Computed values

formula & symmetry & method & remark & magnetic moment per formula unit [μB] \\
\hline
TiBr2I & Cmcm & r2SCAN+D3(BJ) & doubtful: the cell's symmetry or starting geometry may have kept it from a lower structure & 0.16 \\
PdCoFe10 & C2/m & hybrid DFT (HSE06) & another spin order may be lower & 31.18 \\
Li3SbS4 & Pmn21 & DFT (r2SCAN) & - & 0.00 \\
Na5Fe2Cr3S10 & C2/m & DFT (r2SCAN) & - & 0.00 \\
SnCd2GeP4 & I-4 & HSEsol & - & 0.00 \\
Y2RuIn & Fm-3m & DFT (r2SCAN) & - & 0.00 \\
PtRhCo2 & P4/mmm & DFT (r2SCAN) & - & 5.4 \\
U(C2O4)2·2H2O & C2/c & r2SCAN+rVV10 & - & 2.00 \\
SnN2H4F2 & C2/m & r2SCAN+rVV10 & - & 0.00 \\
Ir3Ru2B3 & P3m1 & DFT (r2SCAN) & - & 0.00 \\
Al2PtCo & P21 & DFT (PBEsol) & another spin order may be lower & 0.60 \\
Cs2PoO3 & P21/c & DFT (r2SCAN) & - & 0.00 \\
Ta4IrIn3Bi8O28 & P1 & hybrid DFT (HSE06) & - & 0.00 \\
Ru2CuO6 & P321 & DFT (r2SCAN) & the magnetic order is undecided & 1.06 \\
Ni2PtCo & I-4m2 & HSE12 & - & 4.38 \\
Pd3Th3Sb4 & I-43d & DFT (PBE) & - & 0.00 \\